Within DFT (PBEsol), Zr6FeGa2 (space group P-62m) (remark: doubtful: the average over energy may be far from the value at the Fermi level itself, and can even change the other way) is found to have a density of states within about 0.4 eV of the Fermi energy of 1.058 states/eV per atom.
MoW5Ir4Ni2 (space group Cm) was studied in SOGGA, where its density of states within about 0.4 eV of the Fermi energy equals 0.753 states/eV per atom.
Y2Ir2AlGa2 (space group Cm) was studied in vdW-DF-cx, where its density of states within about 0.4 eV of the Fermi energy equals 0.512 states/eV per atom.
A neutral O interstitial defect in Ta5WMo6 (space group Immm) (24-atom cell) was studied in GAM, where its density of states within about 0.4 eV of the Fermi energy equals 0.552 states/eV per atom.
rutile VO2 (space group P42/mnm) was studied in DFT (PBEsol), where its density of states within about 0.4 eV of the Fermi energy equals 0.541 states/eV per atom, its DOS spin polarization near EF equals 69.60 % and its largest local magnetic moment (spin contribution) equals 0.861 μB.
An Y-for-Zr substitution in Zr2ZnGa3 (space group R-3m) (1 in 8) was studied in hybrid DFT (HSE06), where its density of states within about 0.4 eV of the Fermi energy equals 0.378 states/eV per atom.
Neutral C on the N site in Zr2Nb2CN (space group P4mm) (24-atom cell) was studied in DFT (PBEsol), where its density of states within about 0.4 eV of the Fermi energy equals 0.729 states/eV per atom.
The (10-10) surface of PtAu (space group P63/mmc) (9.7 Å film) was studied in DFT (r2SCAN) (remark: doubtful), where its density of states within about 0.4 eV of the Fermi energy equals 0.663 states/eV per atom.
WMoRuCo5 (space group C2) (-2.4% uniaxial strain along [010], other dimensions held) was studied in optPBE-vdW, where its density of states within about 0.4 eV of the Fermi energy equals 0.902 states/eV per atom.
Within DFT (r2SCAN), BaSrAg4Ge2Si2 (space group Amm2) is found to have a density of states within about 0.4 eV of the Fermi energy of 0.332 states/eV per atom, a highest phonon frequency at q = 0 for the cell used in the calculation of 313.7 cm^-1 and an enthalpy of mixing ΔH_mix from the I4mm end members SrAg2GeSi and BaAg2GeSi of 5.257 meV/atom.
Within r2SCAN+D3(BJ), Hf3Ti2Se9Te (space group P3m1) (-1.5% uniaxial strain along [11-20]) (remark: doubtful: the average over energy may be far from the value at the Fermi level itself, and can even change the other way) is found to have a density of states within about 0.4 eV of the Fermi energy of 0.203 states/eV per atom.
Within TM, ScZr4 (space group I4/m) is found to have a density of states within about 0.4 eV of the Fermi energy of 1.432 states/eV per atom.
MnMo2Al3 (space group Cmmm) was studied in DFT (r2SCAN) (remark: not the ground state), where its density of states within about 0.4 eV of the Fermi energy equals 0.676 states/eV per atom, its highest phonon frequency at q = 0 for the cell used in the calculation equals 360.8 cm^-1 and its largest local magnetic moment (spin contribution) equals 3.035 μB.
Within optB88-vdW, HfTiSi (space group P31m) is found to have a density of states within about 0.4 eV of the Fermi energy of 0.684 states/eV per atom.
Within DFT (r2SCAN), a neutral W-site vacancy in NbWMo6 (space group P4/mmm) (32-atom cell) is found to have a density of states within about 0.4 eV of the Fermi energy of 0.596 states/eV per atom.
NbWCo4 (space group P-3m1) was studied in r2SCAN+SOC, where its density of states within about 0.4 eV of the Fermi energy equals 1.409 states/eV per atom.
Within HISS, Ti6HfNb2In3 (space group Cmmm) is found to have a density of states within about 0.4 eV of the Fermi energy of 0.649 states/eV per atom and an enthalpy of mixing ΔH_mix from the P4/mmm end members Ti2NbIn and Ti2HfIn of 11.07 meV/atom.
Within DFT (r2SCAN), a Nb-for-Al substitution in A15 V3Al (12.5% Nb) is found to have a density of states within about 0.4 eV of the Fermi energy of 1.290 states/eV per atom.
Within hybrid DFT (HSE06), neutral Sb on the Sn site in Sr3Sn4Sb (space group I4/mcm) (32-atom cell) is found to have a density of states within about 0.4 eV of the Fermi energy of 0.386 states/eV per atom.
Mg6VCrO8 (space group P4/mmm) was studied in r2SCAN-L, where its density of states within about 0.4 eV of the Fermi energy equals 0.069 states/eV per atom, its DOS spin polarization near EF equals 95.29 % and its largest local magnetic moment (spin contribution) equals 3.659 μB.
Within DFT (PBEsol), LiZrPdAl (space group P4/nmm) is found to have a density of states within about 0.4 eV of the Fermi energy of 0.380 states/eV per atom and a total-energy difference E − E(ordered F-43m) of 176.3 meV/atom.
Sc4SbBi3 (space group P2/c) was studied in TM, where its density of states within about 0.4 eV of the Fermi energy equals 0.214 states/eV per atom.
Within HISS, TaSbRh6 (space group P4/mmm) (2 + 2 superlattice) is found to have a density of states within about 0.4 eV of the Fermi energy of 0.313 states/eV per atom.
La4Bi3Te (space group Pmmm) was studied in r2SCAN+SOC, where its density of states within about 0.4 eV of the Fermi energy equals 0.366 states/eV per atom.